crystal & space group & method & result \\
\hline
C$_{6}$H$_{13}$ClN$_{2}$ & #36 & r2SCAN+D3(BJ) & unit cell volume 707.5 Å³; number of formula units Z 4; volume per atom 8.040 Å³ \\
AgInOS & #14 & DFT-LDA & unit cell volume (16 atoms) 297.1 Å³ \\
La$_{3}$Co$_{2}$Ta$_{2}$O$_{12}$ & #1 & GGA-PBE & unit cell volume 251.8 Å³; number of atoms in the cell 19; volume per atom 13.25 Å³ \\
Hf2VTe6 & C2/m & HSE06+D3(BJ) & unit cell volume 496.3 Å³; number of formula units Z 2 \\
Ti$_{3}$Sb & #194 & GGA-PBEsol & unit cell volume (Z = 2) 136.9 Å³ \\
HfTiSn$_{2}$S$_{8}$ & #12 & GGA-PBE & unit cell volume (24 atoms) 558.5 Å³; volume per atom 23.27 Å³ \\
Ba$_{2}$Sc$_{2}$P$_{2}$O & #139 & MACE-MPA-0 (machine-learned potential) & unit cell volume 392.2 Å³; number of atoms in the cell 14 \\
La$_{2}$NiSnS$_{6}$ & #31 & r2SCAN+rVV10 & unit cell volume (20 atoms) 414.0 Å³ \\